{"compound": "Sn₂InMg₉", "space_group": "P4/mmm", "method": "SG4", "unit cell volume (Z = 1) [Å³]": 263.7, "volume per atom [Å³]": 21.98}